DFT results

HSE06 predicts that Co2Ti3P6TeO24 (space group R3) has a sizes of the largest moments within atomic spheres (Co) of 2.65 μB and a sizes of the largest moments within atomic spheres (Ti) of 0.64 μB. r²SCAN gives Ca2LaZn2 (space group Cmcm) a resistivity times mean free path along worst axis of 77.0 ×10⁻¹⁶ Ω m². r²SCAN+DMFT at 600 K with U = 6.8 eV and a fixed double counting, paramagnetic predicts that mackinawite (ferrous sulfide) (space group P4/nmm) (u: 6.8, double counting: fixed, bands: r2scan, kelvin: 600) has a paramagnet's gap by DMFT of 0.0 eV, a paramagnet's largest lasting local moment along one axis by DMFT of 0.76 μB and a largest instantaneous local moment along one axis by DMFT of 2.09 μB. In the lab, FeS (phase not stated) shows a band gap of 0.1 eV. r²SCAN gives the 119Sn Mössbauer parameters of In4Mg4Sn5 (space group I4/m) a mean isomer shift against CaSnO3 or SnO2 of 2.65 mm/s.